First-principles data

Q: What does DFT (r2SCAN) give for BaAl3 (space group Pmma, orthorhombic)?
A: The width of hyperbolic range is 0.00 eV and the mean interband ε2 from 800 to 2500 nm is 34.

Q: What does DFT (r2SCAN) give for CaZrIr (space group P4/nmm)?
A: The width of hyperbolic range is 0.00 eV and the mean interband ε2 from 800 to 2500 nm is 18.

Task: estimate the DFT (r2SCAN) result for C16 Zr2Ni.
Answer: width of hyperbolic range 0.00 eV and mean interband ε2 from 800 to 2500 nm 65

Q: What does r²SCAN+rVV10 give for BaSrAuAl (space group R3m, rhombohedral)?
A: The width of hyperbolic range is 0.00 eV and the mean interband ε2 from 800 to 2500 nm is 33.

Q: What does DFT (r2SCAN) give for PrNi2Sb2 (space group I4/mmm, tetragonal)?
A: The width of hyperbolic range is 0.00 eV and the mean interband ε2 from 800 to 2500 nm is 26.

Q: What does DFT (r2SCAN) give for Ni6Zn5Sn (space group Cmmm, orthorhombic)?
A: The width of hyperbolic range is 0.00 eV and the mean interband ε2 from 800 to 2500 nm is 23.

Task: estimate the DFT (r2SCAN) result for Ag4Zn3 (space group P6/mmm, hexagonal).
Answer: width of hyperbolic range 0.00 eV and mean interband ε2 from 800 to 2500 nm 18

Q: What does r²SCAN+rVV10 give for Ba2Sb (space group I4/mmm, tetragonal)?
A: The width of hyperbolic range is 0.27 eV and the mean interband ε2 from 800 to 2500 nm is 4.4.

Task: estimate the DFT (r2SCAN) result for Ca3Au9Sn2 (space group Immm).
Answer: width of hyperbolic range 0.00 eV and mean interband ε2 from 800 to 2500 nm 51

Q: What does DFT (r2SCAN) give for Rh5Zn4Al (space group P4/mmm, tetragonal)?
A: The width of hyperbolic range is 0.00 eV and the mean interband ε2 from 800 to 2500 nm is 16.

Q: What does DFT (r2SCAN) give for Hf5NbRh4 (space group P4/mmm, tetragonal)?
A: The width of hyperbolic range is 0.00 eV and the mean interband ε2 from 800 to 2500 nm is 41.

Q: What does DFT (r2SCAN) give for YMg2Cu4 (space group I4/mmm, tetragonal)?
A: The width of hyperbolic range is 0.00 eV and the mean interband ε2 from 800 to 2500 nm is 37.

Q: What does DFT (r2SCAN) give for PdGa2Al8 (space group C2/m, monoclinic)?
A: The width of hyperbolic range is 0.00 eV and the mean interband ε2 from 800 to 2500 nm is 95.

Task: estimate the DFT (r2SCAN) result for HoAu3 (space group Pmmn, orthorhombic).
Answer: width of hyperbolic range 0.00 eV and mean interband ε2 from 800 to 2500 nm 44

Q: What does DFT (r2SCAN) give for Zn9GaAl2 (space group P4/mmm)?
A: The width of hyperbolic range is 0.00 eV and the mean interband ε2 from 800 to 2500 nm is 26.

Task: estimate the DFT (r2SCAN) result for Sr3AuIn (space group C2/m, monoclinic).
Answer: width of hyperbolic range 0.00 eV and mean interband ε2 from 800 to 2500 nm 34